Computed values

r2SCAN run on IrCo2Ti6 in Immm finished: Re(ε) at 633 nm = 4.6, ε2 at 633 nm = 31
r2SCAN run on CoIr2Ge4 in C2/m finished: elastic constant C46 = -5.8 GPa
r2SCAN run on GeV4S8 in F-43m finished: E_hull = 4 meV per atom, crystal binding energy relative to isolated atoms = 4.59 eV atom⁻¹, ρ = 3.77 g/cm^3 [measured: density 3.932 g/cm³ (cubic, calculated from X-ray cell)]
r2SCAN+rVV10 run on CsRb2Au3Sb2 in R-3m finished: rms displacement of Cs along c at 298 K = 0.201 Å, root-mean-square displacement of cesium perpendicular to the c axis at 298 K = 0.168 Å, rms displacement of Rb along c at 298 K = 0.144 Å, root-mean-square displacement of rubidium perpendicular to the c axis at 298 K = 0.165 Å, rms displacement of Au along c at 298 K = 0.170 Å, root-mean-square displacement of gold perpendicular to the c axis at 298 K = 0.191 Å
r2SCAN+U run on Zn2VO4 in C2/m finished: bulk modulus divided by modulus of rigidity = 1.56, longitudinal elastic wave velocity (vl) = 5.07 km/s, transverse sound velocity = 2.98 km/s, vm = 3.30 km/s, Debye temperature = 449 K, κ_min = 1.3 W/m·K
r2SCAN+SOC run on SrAg2SnSe4 in I222 (remark: The undoped crystal's own electrons and holes change the coefficient by 10 μV/K or more up to 10¹⁸ per cm³ at 300 K, up to 10¹⁹ at 600 K and up to 10¹⁹ at 900 K, and the second set's often at heavier doping and lower temperature too. Those values hang on the gap, and on giving electrons and holes the same relaxation time. r2SCAN usually makes a gap too narrow. HSE06 gives these bands a gap of 0.62 eV) finished: thermopower S (undoped, T = 300 K) = -47 uV/K, thermopower S (undoped, T = 600 K) = -21 uV/K, thermopower S (undoped, T = 900 K) = 8 uV/K
HSE06+D3(BJ) run on WSeTe in Pm finished: lowest ω_opt(Γ) (< 0 if imaginary) = 93.04 1/cm
r2SCAN run on Au4Pd8La in I4/mmm finished: perceptual lightness L* = 79, a* = -1, color parameter b* = 3, C* value in CIELAB color space = 4
r2SCAN run on LiTe2F9 in P-1 finished: calculated Eg^dir (with SOC) = 4.92 eV
PBEsol run on LaNiAl in P-6m2 finished: density of states N(E) averaged over approximately EF ± 0.2 eV = 0.961 states/eV per atom, mean carrier speed at the Fermi energy = 3.554 10⁵ m/s
a learned potential run on amorphous Si59Ta28Al13 oxynitride with 24% N finished: mass density = 4.077 g/cm^3, number of atoms per unit volume = 70.405 atoms/nm³, mean coordination of the cations = 4.309
PBEsol run on Cd3HgTe4 in I-42m, Bi substituting for Cd (site 2 of 2), 1 in 15 (remark: doubtful) finished: substitution energy = 1.63 eV
HSE06 run on BeMgTe2 in Pna2_1 finished: formation energy per atom = -0.73 eV atom⁻¹
r2SCAN run on La2Au3Al4Sb in P-4m2 finished: La 5d orbital occupancy per atom = 2.3, DOS-weighted average of E − EF over occupied La 5d states = -2.35 eV, La 4f orbital occupancy per atom = 0.2, DOS-weighted average of E − EF over occupied La 4f states = -1.88 eV, Au 5d orbital occupancy per atom = 9.5, DOS-weighted average of E − EF over occupied Au 5d states = -5.50 eV
r2SCAN run on Ce2N2Se in P-3m1, neutral N vacancy defect (VN), in the nitrogen-rich limit finished: formation energy before geometry optimization = 2.94 eV
PET-OMat-S (machine-learned potential) run on Co2Nb in Fd-3m finished: formation energy per atom = -0.15 eV atom⁻¹ [measured: formation enthalpy -13.7 kcal/mol (298 K)]
r2SCAN run on Ba3CaPa2N6 in C2/m finished: N 2p orbital occupancy per atom = 4.2, centroid of the occupied N 2p PDOS (E_VBM = 0) = -1.71 eV
r2SCAN+SOC run on gamma-SnF2 in P4_12_12, positive charge carriers (holes) finished: absolute Seebeck coefficient S(T = 900 K) at doping level N = 1e+18 cm⁻³ = 696 uV/K, absolute Seebeck coefficient S(T = 900 K) at doping level N = 1e+19 cm⁻³ = 498 uV/K, absolute Seebeck coefficient S(T = 900 K) at doping level N = 1e+20 cm⁻³ = 302 uV/K, absolute Seebeck coefficient S(T = 900 K) at doping level N = 1e+21 cm⁻³ = 130 uV/K
r2SCAN shifted to the HSE06 gap run on Na3LiPu3S8 in R-3m finished: refractive index for 589 nm light polarised normal to the c axis = 2.73, nc(589 nm) = 2.49
r2SCAN run on NiSr2AsN in P4/mmm finished: unscreened plasma frequency = 4.33 eV, vF,rms = 6.65 ×10⁵ m/s, product of resistivity and mean free path = 18.3 ×10⁻¹⁶ Ω m², minimum plasma frequency = 1.10 eV, Drude plasma energy (maximum over directions) = 7.33 eV, ρ × λ (best axis) = 6.50 ×10⁻¹⁶ Ω m²
r2SCAN+rVV10 run on AuZn(110) (Pm-3m) on FeCo(110) (Pm-3m) finished: work of separation per unit area = 3.49 J/m², shortest distance across the interface = 2.53 Å, ΔΦ (AuZn relative to FeCo) = -0.32 eV
r2SCAN+rVV10 run on RhSr2Si in R3m finished: Re(ε) at 633 nm = -6.9, ε2 at 633 nm = 7.4
r2SCAN run on Ga7RhCa2 in P-4m2 finished: interband part of Im ε(ω) at a photon energy of 3 eV = 14, interband part of Im ε(ω) at a photon energy of 5 eV = 6.9
r2SCAN run on Ga3CuSr in Cmcm finished: free-carrier plasma energy without interband screening = 5.75 eV, lowest unscreened intraband plasma energy over electric-field directions = 5.20 eV, lowest plasmon frequency = 12.77 eV, plasmonic figure of merit −ε′/ε″ at 633 nm = 0.71, solar absorptivity of the opaque material = 34 %, visible light transmission (VLT) through a 10 nm film = 32 %
PET-OMat-S (machine-learned potential) run on Sb2Ga2AlN5 in R3m finished: lowest ω_opt(Γ) (< 0 if imaginary) = 15.92 1/cm
PBEsol run on Sc2SiS in R-3m finished: density of states N(E) averaged over approximately EF ± 0.2 eV = 0.363 states/eV per atom, mean carrier speed at the Fermi energy = 3.951 10⁵ m/s
perturbation theory (r2SCAN) run on CdMgSe2 in Pna2_1, temperature: 900, bands: hse06, carriers: electrons, doping: 19 finished: high-frequency dielectric constant used as input to AMSET = 5.1
HSE06+SOC run on Al2Cu2TeS3 in C2, n-type carriers finished: peak τ-scaled power factor σS²/τ at 300 K = 2.7 ×10¹⁰ W/(m K² s), peak τ-scaled power factor σS²/τ at 600 K = 9.9 ×10¹⁰ W/(m K² s), peak τ-scaled power factor σS²/τ at 900 K = 20 ×10¹⁰ W/(m K² s)
r2SCAN+rVV10 run on (C12H14N2)Cl2 in P-1 finished: CBM effective mass = 2.30 m_e
r2SCAN+rVV10 run on In4AlN5 in R3m, O substituting for N (site 5 of 5), 1 in 15 (remark: doubtful: it includes the strain energy of another functional's geometry) finished: substitution energy = -2.28 eV
r2SCAN run on Al3Ni4Li in P4/mmm finished: perceptual lightness L* = 75, a* = 7, color parameter b* = 4, C* value in CIELAB color space = 8
r2SCAN+U run on Mn2NiNa2O6 in C2/m finished: average Bader charge of Na = 0.88 e, average Bader charge of Ni = 1.29 e, average Bader charge of Mn = 1.98 e, average Bader charge of O = -1.17 e